Computed values

orthorhombic NiSe3Y4 [Cmmm, orthorhombic] by DFT-r2SCAN → mean atoms-in-molecules (AIM) charge on Y 1.70 e, mean atoms-in-molecules (AIM) charge on Ni -2.18 e, mean atoms-in-molecules (AIM) charge on Se -1.53 e
orthorhombic Ca2SrTe3 [Immm, orthorhombic], Ni_Ca, optimal growth conditions for forming the defect by r²SCAN+rVV10 with HSE06 band edges → defect formation energy ΔHD,q (q = +3, EF = EV) 2.55 eV, defect formation energy ΔHD,q (q = +2, EF = EV) 1.93 eV, defect formation energy ΔHD,q (q = +1, EF = EV) 1.76 eV, defect formation energy ΔHD,q (q = 0, EF = EV) 1.76 eV, defect formation energy ΔHD,q (q = -1, EF = EV) 2.85 eV, defect formation energy ΔHD,q (q = -2, EF = EV) 5.01 eV
orthorhombic AgRh5 [Cmmm, orthorhombic] by DFT-HSE06 → cell volume per atom 14.1 A^3/atom
tetragonal InMgSbSn [P4mm, tetragonal], +1.5% strain applied along the [001] axis by DFT-r2SCAN → cell parameter a 3.343 Å, c-axis length 9.248 Å, mass density 6.099 g/cm3, avg. NN distance rNN 3.168 Å, shortest Mg nearest-neighbour distance 3.086 Å, distance from Mg to its farthest first-shell neighbor 3.343 Å
Cmcm Pd3Te2(010) on P4/nmm SrTiN2(001) by r²SCAN+rVV10 (remark: this method failed a lab check: work of separation) → work of interfacial separation 1.63 J/m2
trigonal Pt2S5SeZr [P3m1, trigonal] by r²SCAN+D3(BJ) → lowest optical-branch frequency at the BZ center (negative for an imaginary mode) 27.68 cm⁻¹
rhombohedral CoFe6 [R-3, rhombohedral] by DFT-r2SCAN → Im ε_inter at ħω = 0.5 eV 27, Im ε_inter at ħω = 0.75 eV 20, Im ε_inter at ħω = 1 eV 20, Im ε_inter at ħω = 1.25 eV 21, Im ε_inter at ħω = 1.5 eV 21, Im ε_inter at ħω = 2 eV 18
orthorhombic ClLaO4W [Pnma, orthorhombic] by DFT-r2SCAN (remark: has imaginary modes) → minimum phonon frequency (negative if imaginary) -67 cm⁻¹, maximum phonon wavenumber 1002 cm⁻¹
triclinic C20H44Li2N4 [P-1, triclinic], O_N, 2i, frac. coords. 0.11 0.59 0.21, atomic μ fixed by the host's decomposition phases by r²SCAN+rVV10 with HSE06 band edges → defect formation energy ΔHD,q (q = +1, EF = EV) 0.25 eV, defect formation energy ΔHD,q (q = 0, EF = EV) 1.62 eV, defect formation energy ΔHD,q (q = -1, EF = EV) 4.38 eV
CaAu5 [F-43m] by PBEsol + spin-orbit coupling → Eliashberg coupling constant λ 0.41, percentage of the electron-phonon coupling constant λ from the three lowest branches 35 %, superconducting transition temperature 0.12 K, superconducting Tc from anisotropic theory 0.12 K, Tc (McMillan) 0.14 K, Allen–Dynes Tc 0.14 K [measured: superconducting temperature 0.38 K (AuBe5 type)]
SrTe3O8 [P42/m], interstitial H, in the growth that favours it most by r²SCAN with HSE06 band edges (remark: further charges may be stable) → defect formation energy ΔHD,q (q = +1, EF = EV) -1.30 eV, defect formation energy ΔHD,q (q = -1, EF = EV) 3.93 eV
rhombohedral ordered Na0.5Li2.5Sn2 [R3m, rhombohedral], electrons by r²SCAN + spin-orbit coupling (remark: The undoped crystal's own electrons and holes change the coefficient by 10 μV/K or more up to 10²¹ per cm³ at 300 K, up to 10²¹ at 600 K and up to 10²¹ at 900 K, and the second set's often at heavier doping and lower temperature too. Those values hang on the overlap, and on giving electrons and holes the same relaxation time. r2SCAN can close a real gap. HSE06 gives these bands no gap) → thermoelectric power at 600 K and a carrier density of 1e+18 cm⁻³ -20 uV/K, thermoelectric power at 600 K and a carrier density of 1e+19 cm⁻³ -20 uV/K, thermoelectric power at 600 K and a carrier density of 1e+20 cm⁻³ -20 uV/K, thermoelectric power at 600 K and a carrier density of 1e+21 cm⁻³ -19 uV/K
monoclinic Cr2O12P3Te [Cc, monoclinic] by r²SCAN+U → first-order pressure coefficient of the electronic gap -9.5 meV/GPa, calculated derivative of the band gap with respect to ln V 1.04 eV, d ln μ/d ln V of the magnetic moment μ 0.12, bulk modulus 110 GPa
tetragonal Al3Ir2Nb [P4/mmm, tetragonal] by DFT (LDA) → E_f -0.72 eV atom⁻¹
Fd-3m LaNi2(111) on P-3m1 TiS2(0001) by r²SCAN+rVV10 (remark: this method failed a lab check: work of separation) → work of interfacial separation 1.79 J/m2
(101)-oriented tetragonal PtRh4Ta5 surface [P4/mmm, tetragonal], film thickness 5.6 Å by MACE-MPA-0 (machine-learned potential) → surface energy γ 2.36 J/m2
CdZn4Se4Te [R3m], -1.6% biaxial strain in the (11-20) plane by SOGGA → E(ε) − E(0) 4.210 meV atom⁻¹, mean in-plane normal stress in the tension-positive convention -1.658 GPa
tetragonal CoFeNi2 [P4/mmm, tetragonal] by DFT-r2SCAN → lowest optical-branch frequency at the BZ center (negative for an imaginary mode) 198.6 cm⁻¹
orthorhombic ordered Rb0.5Li0.5Cl [Cmcm, orthorhombic], neutral V_Rb, 48 atoms/cell by mTASK → largest single-site spin moment (m_max) 0.098 μ_B
monoclinic MnPd8Zn2 [C2/m, monoclinic] by DFT-r2SCAN → largest spin magnetic moment in an atom-centered sphere 4.18 μ_B
tetragonal BiCoLaSn2 [P4/mmm, tetragonal] by r²SCAN+rVV10 → La-5d N(EF) per eV per La atom 0.37, La-4f N(EF) per eV per La atom 0.071, Co-3d N(EF) per eV per Co atom 0.75, Sn-5s N(EF) per eV per Sn atom 0.066, Sn-5p N(EF) per eV per Sn atom 0.57, Bi-6s N(EF) per eV per Bi atom 0.061
rhombohedral CdKN3O6 [R3, rhombohedral] by DFT-r2SCAN → ordinary index of refraction no (E ⊥ c) 1.648, refractive index nc (E ∥ c) 1.647
monoclinic BaGa2O8Si2 [C2/c, monoclinic], N_O, Wyckoff position 8f (0.14, 0.12, 0.73) by DD-RSH-CAM → transition level ε(+1/0) measured from the VBM 3.37 eV, transition level ε(+1/0) measured down from the CBM 5.23 eV, transition level ε(0/-1) measured from the VBM 5.33 eV, transition level ε(0/-1) measured down from the CBM 3.27 eV
BaAu2GaAl [I-4m2], (100) surface, 4.5 Å film by WC (remark: doubtful: it includes the strain energy of another functional's geometry) → surface energy γ 0.98 J/m2
rhombohedral BrCsITl [R3m, rhombohedral] by r²SCAN+rVV10 → principal component of the electric field gradient at the cesium site -5.26 ×10²¹ V/m², EFG asymmetry (Cs) 0.00, magnitude of CQ(Cs) 0.436 MHz, highest nuclear quadrupole resonance frequency of cesium 0.093 MHz, principal component of the electric field gradient at the thallium site 0.56 ×10²¹ V/m², EFG asymmetry (Tl) 0.00
ScCoGa5 [P4/mmm] by DFT-r2SCAN → elastic modulus c11 203 GPa, elastic modulus c12 40.4 GPa, elastic modulus c13 66.8 GPa, elastic modulus c33 192 GPa, elastic modulus c44 58.7 GPa, elastic modulus c66 47.7 GPa
rhombohedral Ga4PdPt3 [R3, rhombohedral] by DFT-r2SCAN → shear elastic modulus 63.3 GPa, modulus of elasticity in tension 170 GPa, transverse contraction ratio 0.34, mass density 13.6 g/cm3, bulk modulus 178 GPa, A^U 0.01
CuAl0.875In0.125S2 [I-42d], random alloy by DFT-HSE06 → calculated electronic band gap 2.72 eV
tetragonal CrPZr [P4/nmm, tetragonal] by DFT-r2SCAN → principal component of the electric field gradient at the zirconium site -3.55 ×10²¹ V/m², EFG asymmetry (Zr) 0.00, magnitude of CQ(Zr) 15.1 MHz, highest nuclear quadrupole resonance frequency of zirconium 4.54 MHz, principal component of the electric field gradient at the chromium site 1.61 ×10²¹ V/m², EFG asymmetry (Cr) 0.00
tetragonal Ag2GeHgS4 [I-42m, tetragonal] by DFT (LDA) → bulk modulus B0 72 GPa
RbTl3Mn2Cl9 [P-3m1] by r²SCAN+U+rVV10 → N(EF) including spin-orbit coupling 0.15 per eV per atom
hexagonal Hg3Sr [P6_3/mmc, hexagonal] by DFT-r2SCAN → Bader volume averaged over Sr sites 19.7 Å³, Bader volume averaged over Hg sites 29.8 Å³